Compound & Space group & Theory & Conventional cell volume [Å³] & Number of formula units Z \\
\hline
Zr₃Re₈Al & P3m1 & r2SCAN & 203.5 & 1 \\